{"compound": "Sr₂AgWO₆ (strontium silver tungsten oxide)", "space_group": "C2/m, monoclinic", "method": "r2SCAN", "energy above the hull (EAH) [meV/atom]": 74, "energy of cohesion [eV atom⁻¹]": 5.50, "calculated density [g/cm^3]": 6.78, "formation enthalpy with spin-orbit coupling [eV atom⁻¹]": -2.344}
{"compound": "Li₄US₅ (lithium uranium sulfide)", "space_group": "I4/m, tetragonal", "method": "r2SCAN + SOC", "valence-band spin splitting [meV]": 0.00, "valence-band spin-splitting coefficient α [eV Å]": 0.00, "magnitude of the conduction-band spin splitting [meV]": 0.00, "spin-splitting parameter α of the conduction band [eV Å]": 0.00}
{"compound": "Mn₃Pd₂Te₈ (manganese palladium telluride)", "space_group": "C2/m, monoclinic", "method": "r2SCAN+rVV10", "average atomic basin volume of manganese from Bader analysis [Å3]": 12.6, "average atomic basin volume of palladium from Bader analysis [Å3]": 18.1, "average atomic basin volume of tellurium from Bader analysis [Å3]": 32.3}
{"compound": "Ir2Pd2CoNi3Si4", "space_group": "Pmm2", "method": "SevenNet-0 (machine-learned potential)", "compression modulus [GPa]": 237}
{"compound": "MgGaRhO4", "space_group": "Imma", "method": "r2SCAN + SOC", "remark": "The undoped crystal's own electrons and holes change the coefficient by 10 μV/K or more up to 10¹⁸ per cm³ at 900 K, and the second set's often at heavier doping and lower temperature too. Those values hang on the gap, and on giving electrons and holes the same relaxation time. r2SCAN usually makes a gap too narrow. HSE06 gives these bands a gap of 2.60 eV", "intrinsic S_aa(600 K) [μV/K]": -623, "intrinsic S_aa(900 K) [μV/K]": -487, "intrinsic b-axis thermopower at 600 K [μV/K]": -547, "intrinsic b-axis thermopower at 900 K [μV/K]": -416, "intrinsic S_cc(600 K) [μV/K]": -491, "intrinsic S_cc(900 K) [μV/K]": -367}
{"compound": "K₃MnO₃ (potassium manganese oxide)", "space_group": "P2₁/c, monoclinic", "method": "r2SCAN+U", "average partial charge on potassium by Bader partitioning [e]": 0.81, "average partial charge on manganese by Bader partitioning [e]": 1.60, "average partial charge on oxygen by Bader partitioning [e]": -1.34}
{"compound": "MoWTe₃Se", "space_group": "P6̄m2, hexagonal", "method": "r2SCAN+rVV10", "average frequency weighted by the W partial VDOS [1/cm]": 150, "average frequency weighted by the Mo partial VDOS [1/cm]": 211, "average frequency weighted by the Te partial VDOS [1/cm]": 142, "average frequency weighted by the Se partial VDOS [1/cm]": 186}
{"compound": "Na₂CuV₂O₄F₆·2H₂O", "space_group": "P2₁/c, monoclinic", "method": "r2SCAN and HSE06", "ε_s": 8}
{"compound": "intermetallic YGa₅Al", "space_group": "P4/mmm, tetragonal", "method": "r2SCAN", "unscreened Drude plasma energy [eV]": 6.17, "lowest bare plasma energy over all polarisations [eV]": 5.70, "lowest volume plasmon energy E_p [eV]": 14.19, "−ε′/ε″ (633 nm)": 0.59, "α_s (opaque sample) [%]": 24, "daylight transmittance of a 10 nm film [%]": 9}
{"compound": "Na₂InUTe₄ (sodium indium uranium telluride)", "space_group": "P2/m, monoclinic", "method": "r2SCAN+rVV10", "DOS at E_F with SOC [per eV per atom]": 0.24}
{"compound": "CaSnGeCl6", "space_group": "P42nm", "method": "r2SCAN+rVV10", "calcium electric field gradient (V_zz) [×10²¹ V/m²]": 0.91, "η of the EFG at Ca": 0.19, "magnitude of C_Q(Ca) [MHz]": 0.897, "highest Ca NQR frequency [MHz]": 0.192, "tin electric field gradient (V_zz) [×10²¹ V/m²]": -2.36, "η of the EFG at Sn": 0.33}
{"compound": "CuGaAlO₄ (copper gallium aluminum oxide)", "space_group": "P4₁22, tetragonal", "method": "r2SCAN and HSE06", "remark": "signs depend on the cell's orientation", "piezoelectric matrix element e14 (stress-charge form) [C/m2]": 0.06}
{"compound": "Y₂AlF₉ (yttrium aluminum fluoride)", "space_group": "P3̄m1, trigonal", "method": "r2SCAN", "energy above the hull (EAH) [meV/atom]": 73, "energy of cohesion [eV atom⁻¹]": 5.85, "calculated density [g/cm^3]": 3.03}
{"compound": "MgAgNiAl", "space_group": "F-43m", "method": "PET-OMat-S (machine-learned potential)", "lowest optical phonon frequency at Γ (imaginary shown as negative) [1/cm]": 110.9}
{"compound": "YRh₃Si₇ (yttrium rhodium silicide)", "space_group": "R3̄c, rhombohedral", "method": "r2SCAN", "remark": "metallic, and in good metals electrons carry most of the heat", "B/G": 1.51, "speed of longitudinal sound waves [km/s]": 7.25, "v_t [km/s]": 4.30, "Debye-averaged speed of sound [km/s]": 4.77, "Debye temperature T_D [K]": 575, "lower limit of lattice thermal conductivity [W m⁻¹ K⁻¹]": 1.4}
{"compound": "CuTaS₃ (copper tantalum sulfide)", "space_group": "Pnma, orthorhombic", "system": "(102) surface plane, terminated by Cu over S, S, S, Ta, Ta, S and Cu, from the bulk band edges", "method": "HSE06", "surface ionization energy [eV]": 5.5}
{"compound": "AuSr₂O₂Cl", "space_group": "R3̄m, rhombohedral", "method": "PBEsol", "lowest optical phonon frequency at Γ (imaginary shown as negative) [1/cm]": 53.75, "κ_l,avg (300 K) [W m⁻¹ K⁻¹]": 3.045, "κ_L perpendicular to c at 300 K [W m⁻¹ K⁻¹]": 3.413, "lattice thermal conductivity κ_L along c at 300 K [W m⁻¹ K⁻¹]": 2.309, "directionally averaged lattice thermal conductivity at 300 K without isotope scattering [W m⁻¹ K⁻¹]": 3.069}
{"compound": "LaCo₂B₆ (lanthanum cobalt boride)", "space_group": "Immm, orthorhombic", "method": "r2SCAN", "lanthanum electric field gradient (V_zz) [×10²¹ V/m²]": 15.7, "η of the EFG at La": 0.20, "magnitude of C_Q(La) [MHz]": 78.4, "highest La NQR frequency [MHz]": 16.7, "cobalt electric field gradient (V_zz) [×10²¹ V/m²]": -1.10, "η of the EFG at Co": 0.08}
{"compound": "BeCdPb₂As₄ (beryllium cadmium lead arsenide)", "space_group": "I4̄, tetragonal", "system": "uniaxially strained by -1.2% along [110]", "method": "PET-OMAD-S (machine-learned potential)", "volume per atom [Å³ per atom]": 26}
{"compound": "TiVW", "space_group": "P4/nmm", "method": "PBEsol", "compression modulus [GPa]": 181}
{"compound": "MoSAt", "space_group": "F4̄3m, cubic", "method": "HSE06", "computed min. direct gap [eV]": 1.66, "computed band gap with SOC [eV]": 0.77, "computed minimum vertical band gap in the presence of SOC [eV]": 1.59}
{"compound": "(BiₓSb₁₋ₓ)₂S₃ (x = 0.625)", "space_group": "Pnma, orthorhombic", "system": "randomly mixed alloy", "method": "r2SCAN+rVV10", "mean Bi–S NN distance [Å]": 2.75, "mean Sb–S NN distance [Å]": 2.66}
{"compound": "MoTmO₄F", "space_group": "C2/m, monoclinic", "system": "Tm-site Mg", "method": "r2SCAN with HSE06 band edges", "remark": "further charges may be stable", "emission bandwidth at 300 K for electron capture by a center of charge 0 [eV]": 0.93}
{"compound": "intermetallic Y₂NiIn₃", "space_group": "Pmm2, orthorhombic", "method": "r2SCAN", "plasma energy ħω_p [eV]": 4.06, "root mean square (RMS) electron velocity on the Fermi surface [×10⁵ m/s]": 5.13, "ρλ [×10⁻¹⁶ Ω m²]": 16.4, "lowest plasma frequency ω_p [eV]": 2.57, "Drude plasma energy (maximum over directions) [eV]": 5.60, "resistivity scaling figure of merit ρλ for the best axis [×10⁻¹⁶ Ω m²]": 9.00}